DFT results

r²SCAN+rVV10 gives monoclinic La2 Mg1 Pt1 Se5 [Pc, monoclinic] a cell volume per atom of 24.4 Å³/atom.
WC gives trigonal As2 Cu2 Hf1 [P-3m1, trigonal] a cell volume per atom of 16.9 Å³/atom.
DFT-r2SCAN gives rhombohedral As2 Ga1 In1 [R-3m, rhombohedral] a cell volume per atom of 20.9 Å³/atom.
DFT-r2SCAN gives orthorhombic Cu1 Ga5 Ir6 [Cmmm, orthorhombic] a cell volume per atom of 13.6 Å³/atom.
DFT-HSE06 predicts that triclinic Cd2 Hg1 Se1 Te2 [P1, triclinic] has a cell volume per atom of 33.2 Å³/atom.
Hartree-Fock+SOC gives orthorhombic hafnium disulfide [Pbcn, orthorhombic] a cell volume per atom of 23.7 Å³/atom.
r²SCAN+rVV10 gives tetragonal Ba2 Bi3 In1 Pd4 [P-4m2, tetragonal] a cell volume per atom of 25.5 Å³/atom.
r²SCAN+U gives Sr16Ni15MnO48 [Cm] a cell volume per atom of 12.1 Å³/atom.
r²SCAN+U gives orthorhombic O10 Ta3 U1 [Fddd, orthorhombic] a cell volume per atom of 13.5 Å³/atom.
DFT-r2SCAN predicts that monoclinic Ba2 La2 O5 [P2<sub>1</sub>/c, monoclinic] has a cell volume per atom of 18.1 Å³/atom.
DFT-r2SCAN gives orthorhombic Au3 In5 Y2 [Cmc2<sub>1</sub>, orthorhombic] a cell volume per atom of 22.6 Å³/atom.
r²SCAN+U predicts that cubic perovskite BaNpO<sub>3</sub> has a cell volume per atom of 17.5 Å³/atom.